{"formula": "Cs2 Ge1 Se3", "sg": "C2/m", "xc": "r2SCAN", "enthalpy of formation [eV/atom]": -1.07}
{"formula": "NaYI4", "sg": "P2/m", "xc": "r2SCAN+rVV10", "enthalpy of formation [eV/atom]": -1.56}
{"formula": "Cu1 In2 Ni2 Sn1", "sg": "P-6m2", "xc": "r2SCAN", "enthalpy of formation [eV/atom]": 0.42}
{"formula": "La2 Mg1 O1 Y1", "sg": "P4/mmm", "xc": "r2SCAN+rVV10", "enthalpy of formation [eV/atom]": -1.32}
{"formula": "Pb2VO2(SeO3)2Cl", "sg": "P21", "xc": "PBE", "enthalpy of formation [eV/atom]": -1.34}
{"formula": "Cs1 Mo1 O6 S1", "sg": "P312", "xc": "r2SCAN", "enthalpy of formation [eV/atom]": -1.58}
{"formula": "Na1 Sc1 Se1 Te1", "sg": "R3m", "xc": "PBEsol", "enthalpy of formation [eV/atom]": -1.38}
{"formula": "In2 Ni1 Pd1 Sr2", "sg": "Pmn21", "xc": "SOGGA", "remark": "doubtful: it includes the strain energy of another functional's geometry", "enthalpy of formation [eV/atom]": -0.40}
{"formula": "Ga3 In4 P7", "sg": "R3m", "xc": "PET-OMAD-S (machine-learned potential)", "enthalpy of formation [eV/atom]": -0.26}
{"formula": "Ag2ZnSiSe4", "sg": "Pmn21", "xc": "PBEsol", "enthalpy of formation [eV/atom]": -0.34}
{"formula": "NiAs-type beryllium selenide", "xc": "r2SCAN", "enthalpy of formation [eV/atom]": -0.37}
{"formula": "La5 Zn3", "sg": "P63/mcm", "xc": "OFR2", "remark": "doubtful: it includes the strain energy of another functional's geometry", "enthalpy of formation [eV/atom]": -0.18}